Simulation summary

LiGaSe2 (P-3m1) by PBE+D3 -> volume of the unit cell (4 atoms) 76.83 Å³
TaAl4 (R-3m) by r2SCAN -> cell volume (hexagonal axes, Z = 3) 249.0 Å³, volume per atom 16.60 Å³
Ba3RuO6 (#14) by r2SCAN -> cell volume (Z = 2) 334.0 Å³
NiIrTe4 (#10) by r2SCAN+rVV10 -> volume of the unit cell 142.0 Å³, number of atoms in the cell 6
Nb6FeSn2 (#189) by HSE06 -> cell volume (9 atoms) 161.3 Å³
CaIn2Sb (#123) by rev-vdW-DF2 -> volume of the conventional unit cell (Z = 1) 108.1 Å³, volume per atom 27.04 Å³
Ta2O5 (#55) by r2SCAN -> cell volume (Z = 2) 242.0 Å³
MnFeCo2 (P4/nmm) by r2SCAN -> unit cell volume 94.16 Å³, number of atoms in the cell 8, volume per atom 11.77 Å³
MoN2 (#187) by PBEsol -> volume of the unit cell 27.92 Å³, number of atoms in the cell 3
Mn5Ir (P-62m) by MACE-MPA-0 (machine-learned potential) -> unit cell volume (6 atoms) 69.60 Å³
LiBaSrBiSe (#129) by r2SCAN -> unit cell volume 324.1 Å³, number of atoms in the cell 10, volume per atom 32.41 Å³
Zr8Se3S (Imm2) by PBEsol -> unit cell volume 499.1 Å³, number of formula units Z 2, volume per atom 20.79 Å³
TiAl3-type VPt3 by r2SCAN -> unit cell volume 117.9 Å³, number of formula units Z 2, volume per atom 14.74 Å³
MgTiAuAg (#216) by TM -> volume of the unit cell (16 atoms) 270.4 Å³
Au2AgSn4 (#166) by PET-MAD-S 1.6 (machine-learned potential) -> volume of the unit cell (hexagonal axes, 21 atoms) 506.5 Å³
Lu7YInAl7O24 (P-1) by PBE0 -> conventional cell volume (Z = 2) 824.8 Å³